Computed values

| crystal | symmetry | theory | result |
|---|---|---|---|
| Ba3O2At2 | C2/m | r2SCAN shifted to the HSE06 gap + SOC | long-wavelength refractive index 2.01; optical permittivity ε_opt 4.06; index of refraction at 589 nm 2.09; Δn(λ → ∞) 0.102; birefringence at a wavelength of 589 nm 0.123; reciprocal dispersive power 19 |
| Mg3Ti4(PO4)6 | P-1, triclinic | r2SCAN+U shifted to the HSE06 gap | long-wavelength refractive index 1.74; optical permittivity ε_opt 3.01; index of refraction at 589 nm 1.77; Δn(λ → ∞) 0.057; birefringence at a wavelength of 589 nm 0.076; reciprocal dispersive power 23 |
| C16H10CrO6S | P21/m, monoclinic | r2SCAN+rVV10 shifted to the HSE06 gap | long-wavelength refractive index 1.97; optical permittivity ε_opt 3.86; index of refraction at 589 nm 2.13; Δn(λ → ∞) 0.437; birefringence at a wavelength of 589 nm 0.644; reciprocal dispersive power 5.3 |
| MnRh2Te4 | Fd-3m, cubic | r2SCAN+rVV10 shifted to the HSE06 gap | long-wavelength refractive index 4.11; optical permittivity ε_opt 16.9; index of refraction at 589 nm 4.77; direct absorption onset at α = 1 μm⁻¹ 1.18 eV; calculated absorption onset relative to the band gap 0.49 eV; direct absorption onset at α = 10 μm⁻¹ 1.28 eV |
| NaHgCrCl6 | P-31c | r2SCAN+U+rVV10 shifted to the HSE06 gap | long-wavelength refractive index 1.90; optical permittivity ε_opt 3.62; index of refraction at 589 nm 1.96; Δn(λ → ∞) 0.057; birefringence at a wavelength of 589 nm 0.065; reciprocal dispersive power 22 |
| Sr2Bi2O5 | Ima2 | r2SCAN shifted to the HSE06 gap | long-wavelength refractive index 2.20; optical permittivity ε_opt 4.82; index of refraction at 589 nm 2.31; Δn(λ → ∞) 0.043; birefringence at a wavelength of 589 nm 0.059; reciprocal dispersive power 12 |
| Tl3Ba2PaO6 | C2/m, monoclinic | r2SCAN shifted to the HSE06 gap | long-wavelength refractive index 2.28; optical permittivity ε_opt 5.18; index of refraction at 589 nm 2.41; Δn(λ → ∞) 0.023; birefringence at a wavelength of 589 nm 0.034; reciprocal dispersive power 11 |
| diindium pentatelluride(II) | C2/c, monoclinic | r2SCAN+rVV10 shifted to the HSE06 gap | long-wavelength refractive index 3.51; optical permittivity ε_opt 12.3; index of refraction at 589 nm 5.13; Δn(λ → ∞) 0.693; birefringence at a wavelength of 589 nm 2.282; direct absorption onset at α = 1 μm⁻¹ 1.67 eV |
| CsK3ZnBi2 | P63/mmc, hexagonal | r2SCAN shifted to the HSE06 gap + SOC | long-wavelength refractive index 2.69; optical permittivity ε_opt 7.22; index of refraction at 589 nm 3.08; Δn(λ → ∞) 0.734; birefringence at a wavelength of 589 nm 0.732; direct absorption onset at α = 1 μm⁻¹ 1.24 eV |
| Na2Cr2AsSe6 | C2/m, monoclinic | r2SCAN shifted to the HSE06 gap | long-wavelength refractive index 3.12; optical permittivity ε_opt 9.72; index of refraction at 589 nm 3.57; Δn(λ → ∞) 0.587; birefringence at a wavelength of 589 nm 0.912; direct absorption onset at α = 1 μm⁻¹ 1.03 eV |
| Co2Fe3Sb(PO4)6 | P1, triclinic | r2SCAN+U shifted to the HSE06 gap | long-wavelength refractive index 1.76; optical permittivity ε_opt 3.09; index of refraction at 589 nm 1.80; Δn(λ → ∞) 0.016; birefringence at a wavelength of 589 nm 0.012; reciprocal dispersive power 25 |
| Ba3O2(PO4) | Cm, monoclinic | r2SCAN shifted to the HSE06 gap | long-wavelength refractive index 1.84; optical permittivity ε_opt 3.39; index of refraction at 589 nm 2.11; Δn(λ → ∞) 0.384; birefringence at a wavelength of 589 nm 0.975; direct absorption onset at α = 1 μm⁻¹ 2.42 eV |
| Na2LiInSb2 | Ibam, orthorhombic | r2SCAN+rVV10 shifted to the HSE06 gap | long-wavelength refractive index 3.21; optical permittivity ε_opt 10.3; index of refraction at 589 nm 4.39; Δn(λ → ∞) 0.289; birefringence at a wavelength of 589 nm 0.989; direct absorption onset at α = 1 μm⁻¹ 1.53 eV |
| GdCu2ScO2Se2 | P4mm | r2SCAN shifted to the HSE06 gap | long-wavelength refractive index 2.71; optical permittivity ε_opt 7.36; index of refraction at 589 nm 2.97; Δn(λ → ∞) 0.063; birefringence at a wavelength of 589 nm 0.130; direct absorption onset at α = 1 μm⁻¹ 2.43 eV |
| Lu6Ge4O17 | P2/c, monoclinic | r2SCAN shifted to the HSE06 gap | long-wavelength refractive index 1.82; optical permittivity ε_opt 3.30; index of refraction at 589 nm 1.84; Δn(λ → ∞) 0.008; birefringence at a wavelength of 589 nm 0.008; reciprocal dispersive power 54 |
| Sr2(OH)2ICl | P3m1, trigonal | r2SCAN shifted to the HSE06 gap + SOC | long-wavelength refractive index 1.75; optical permittivity ε_opt 3.07; index of refraction at 589 nm 1.78; Δn(λ → ∞) 0.021; birefringence at a wavelength of 589 nm 0.020; reciprocal dispersive power 35 |
| K3As2Br6Cl3 | P-3m1 | r2SCAN+rVV10 shifted to the HSE06 gap | long-wavelength refractive index 2.16; optical permittivity ε_opt 4.67; index of refraction at 589 nm 2.35; Δn(λ → ∞) 0.032; birefringence at a wavelength of 589 nm 0.028; direct absorption onset at α = 1 μm⁻¹ 2.67 eV |
| Ag2PuO4 | P2/m, monoclinic | r2SCAN shifted to the HSE06 gap | long-wavelength refractive index 2.14; optical permittivity ε_opt 4.60; index of refraction at 589 nm 2.75; Δn(λ → ∞) 0.222; birefringence at a wavelength of 589 nm 1.363; direct absorption onset at α = 1 μm⁻¹ 1.85 eV |
| RaBeSiO4 | Cm, monoclinic | r2SCAN shifted to the HSE06 gap | long-wavelength refractive index 1.67; optical permittivity ε_opt 2.78; index of refraction at 589 nm 1.68; Δn(λ → ∞) 0.007; birefringence at a wavelength of 589 nm 0.008; reciprocal dispersive power 70 |
| Ba3SrSn4O12 | Pmmm, orthorhombic | r2SCAN shifted to the HSE06 gap | long-wavelength refractive index 1.97; optical permittivity ε_opt 3.89; index of refraction at 589 nm 2.02; Δn(λ → ∞) 0.001; birefringence at a wavelength of 589 nm 0.001; direct absorption onset at α = 1 μm⁻¹ 3.25 eV |
| TlV2O4(IO3)3 | Ima2, orthorhombic | r2SCAN shifted to the HSE06 gap | long-wavelength refractive index 2.23; optical permittivity ε_opt 4.97; index of refraction at 589 nm 2.37; Δn(λ → ∞) 0.270; birefringence at a wavelength of 589 nm 0.385; reciprocal dispersive power 9.6 |
| RbLaGe(CN2)4 | I-4, tetragonal | r2SCAN shifted to the HSE06 gap | long-wavelength refractive index 1.79; optical permittivity ε_opt 3.21; index of refraction at 589 nm 1.83; Δn(λ → ∞) 0.229; birefringence at a wavelength of 589 nm 0.251; reciprocal dispersive power 31 |
| CeThN2Te | I4mm, tetragonal | r2SCAN shifted to the HSE06 gap | long-wavelength refractive index 3.13; optical permittivity ε_opt 9.77; index of refraction at 589 nm 3.76; Δn(λ → ∞) 0.228; birefringence at a wavelength of 589 nm 0.089; direct absorption onset at α = 1 μm⁻¹ 1.69 eV |
| CsAlVO(PO4)2·H2O | P21/c, monoclinic | r2SCAN+U shifted to the HSE06 gap | long-wavelength refractive index 1.61; optical permittivity ε_opt 2.60; index of refraction at 589 nm 1.63; Δn(λ → ∞) 0.052; birefringence at a wavelength of 589 nm 0.055; reciprocal dispersive power 61 |